Within HSE06 hybrid DFT, AuCrO2 [Cmcm] is found to have a cell volume of 191.6 Å³ and a number of atoms in the cell of 16.
Within r2SCAN+D3(BJ), SiH2Br2 [C2/c, #15] is found to have a conventional cell volume of 890.0 Å³, a number of formula units Z of 8 and a volume per atom of 22.25 Å³.